Calculated properties

KBa3SnBi (space group Pmc2_1), temperature: 600 | PET-OMat, anharmonic (SCPH), on a structure that the potential relaxed and DFT didn't | lowest static frequency in the superlattice at 600 K by SCPH in a learned potential: 13 cm⁻¹ | static frequency of the softest mode that doubles the cell at 600 K by SCPH in a learned potential: 13 cm⁻¹ | static frequency of the lowest optical mode at Γ at 600 K by SCPH in a learned potential: 31 cm⁻¹ | anharmonicity σ, with zero-point motion, at 600 K by SCPH in a learned potential: 0.41 | volume at 600 K by SCPH in a learned potential: 47.72 Å³ per atom | vibrational free energy at 600 K by SCPH in a learned potential: -295.9 meV per atom